Simulation summary

r²SCAN+rVV10 gives bilayer Cu3Te2O6Br2 (remark: this method failed a lab check: normal stiffness) a normal stiffness of 41.4 GPa/nm.
r²SCAN+rVV10 predicts that bilayer CrPSe4 has a normal stiffness of 47.0 GPa/nm, a shear stiffness of 17.4 GPa/nm and a gap between the layers' outermost nuclei of 2.56 Å.